Calculated properties

compound  space group  case  method  remark  result
Mg3Au2Zn  P4/mmm  -  optB88-vdW  -  density of states N(E) averaged over approximately E_F ± 0.4 eV 0.273 states/eV per atom
monoclinic S₂Sb₂Se  C2/m, no. 12  electrons as charge carriers  r2SCAN with spin–orbit coupling  The undoped crystal's own electrons and holes change the coefficient by 10 μV/K or more up to 10¹⁸ per cm³ at 900 K, and the second set's often at heavier doping and lower temperature too. Those values hang on the gap, and on giving electrons and holes the same relaxation time. r2SCAN usually makes a gap too narrow. HSE06 gives these bands a gap of 1.36 eV  maximum S²σ/τ at 300 K 9.8 ×10¹⁰ W/(m K² s); maximum S²σ/τ at 600 K 21 ×10¹⁰ W/(m K² s); maximum S²σ/τ at 900 K 29 ×10¹⁰ W/(m K² s)
triclinic GaSe₂  P1, no. 1  oxygen substituting for selenium, site 1a at 0.84 0.42 0.97  r2SCAN+rVV10 with HSE06 band edges  -  (0/−) acceptor level above the valence band 1.23 eV; (0/−) acceptor level below the conduction band 0.37 eV
orthorhombic Er₅In₄Ni₂  Pbam, no. 55  -  r²SCAN  metallic, and in good metals electrons carry most of the heat  Pugh ratio (K/G) 1.81; v_l 3.72 km s⁻¹; transverse speed of sound 2.10 km s⁻¹; average speed of sound 2.34 km s⁻¹; Debye temperature θ_D 247 K; minimal lattice thermal conductivity (k_min) 0.55 W/(m K)
P42/m PdS(110) on Pm-3m TlCl(110)  -  -  r2SCAN+rVV10 with HSE06 band edges  -  valence band step from the substrate to the film -0.14 eV; conduction band step from the substrate to the film -1.53 eV
orthorhombic Ba₃Pd  Cmcm, no. 63  -  r2SCAN+rVV10  -  D(E_F) 0.62 per eV per atom
InSbO4  Cmmm  -  SG4  -  theoretical E_gap 0.60 eV
MgMn3Se4  Pmn21  -  r2SCAN+rVV10  -  net magnetization 0.00 Bohr magnetons per atom